Calculated properties

With r2SCAN+rVV10, we obtain for the Ti-Cu compound TiCu5 (Cmmm) a cell volume (12 atoms) of 146.5 Å³.

Calculations on SbBiTe3 (C2/m) with rev-vdW-DF2 yield a cell volume (20 atoms) of 677.8 Å³ and a volume per atom of 33.89 Å³.

Calculations on C7H6CoN4 (C2/c) with r2SCAN+rVV10 yield a cell volume of 829.4 Å³ and a number of formula units Z of 4.

Calculations on Bi4SbAs3Se6Te6 (Pm) with PET-OMat-S+D3(BJ) (machine-learned potential) yield a cell volume (Z = 1) of 566.4 Å³.

Calculations on lithium magnesium palladium antimonide (LiMgPdSb) (F-43m) with GGA-PBE yield a cell volume (Z = 4) of 282.4 Å³.

Calculations on CuPd3 (Pm-3m) with MEAM (force field) yield a cell volume (4 atoms) of 55.19 Å³.

With PET-OMAD-S (machine-learned potential), we obtain for scandium aluminum nitride (Sc3AlN4) (C2/m) a cell volume (16 atoms) of 167.5 Å³.

Calculations on Sn6SiGeO16 (Immm) with MACE-MPA-0 (machine-learned potential) yield a cell volume (48 atoms) of 555.2 Å³ and a volume per atom of 11.57 Å³.

With r²SCAN, we obtain for SrSO2 (Aea2) a cell volume (Z = 4) of 262.0 Å³.

With r2SCAN+rVV10, we obtain for CaNa2SbH (P4/mmm) a cell volume of 106.6 Å³ and a number of formula units Z of 1.

Calculations on ZrAu2Al (Fm-3m) with r2SCAN+SOC yield a cell volume of 287.4 Å³, a number of formula units Z of 4 and a volume per atom of 17.97 Å³.

Calculations on TiSi3O8 (P3_221) with r²SCAN yield a cell volume (36 atoms) of 501.1 Å³.

Calculations on sodium oxide (NaO) (P-62m) with PET-OMAD-S (machine-learned potential) yield a cell volume of 148.9 Å³, a number of atoms in the cell of 12 and a volume per atom of 12.41 Å³.

Calculations on Al4NP3 (Cm) with GGA-PBEsol yield a cell volume of 279.1 Å³, a number of atoms in the cell of 16 and a volume per atom of 17.44 Å³.

Calculations on ZrHf4C4N (Imm2) with rev-vdW-DF2 yield a cell volume of 247.4 Å³, a number of formula units Z of 2 and a volume per atom of 12.37 Å³.

Calculations on NaSrGeNbO6 (F-43m) with GGA-PBEsol yield a cell volume of 459.7 Å³ and a number of atoms in the cell of 40.